NaBaNdGe₃O₉ (space group P2₁2₁2₁, orthorhombic) was studied in r2SCAN (remark: 4f levels left out), where its energy above hull equals 0.0 meV/atom and its density equals 4.99 g/cm³.
Within r2SCAN+rVV10 with HSE06 band edges, C_O in α-tin(II) oxide (in the growth regime where the defect forms most readily) (remark: further charges may be stable) is found to have a formation energy with Fermi level in mid gap of 3.37 eV.
Within r2SCAN+D3, 2-manganese tetraphosphide is found to have a spin moment of Mn of 0.00 μB.
Sc₂Co₃Ga (space group R3̄m, rhombohedral) (at 5 gigapascals) was studied in HSE03, where its lowest optical phonon at the zone centre (negative if imaginary) equals 102.3 cm⁻¹.
Ag₃OF₂ (space group C2/m, monoclinic) was studied in r2SCAN shifted to the HSE06 gap, where its refractive index at long wavelengths equals 2.99, its electronic permittivity equals 8.92, its refractive index at 589 nm equals 2.49, its birefringence at long wavelengths equals 1.330, its birefringence at 589 nm equals 0.861 and its onset of direct absorption at 1 per μm equals 1.45 eV.
Within PBEsol, Ba₂Zn₇Al (space group P4̄m2, tetragonal) is found to have a density of states within about 0.2 eV of the Fermi level of 0.693 states/eV per atom.
Within PET-MAD-S 1.6 (machine-learned potential), CsAsH (space group C2/m, monoclinic) is found to have a volume of 29.3 Å³/atom.
CsTiW₂O₈ (space group C2/m, monoclinic) was studied in r2SCAN+U, where its hole mass (along b) equals 15 m_e and its hole mass (at 2° from a) equals 22 m_e.